LiTlMoCl₆ (No. 5)
functional: r2SCAN+U+rVV10
hole effective mass at 7° from the c* axis: 0.84 m_e
hole mass 7° off the a-axis: 1.4 m_e
hole effective mass along b: 4.8 m_e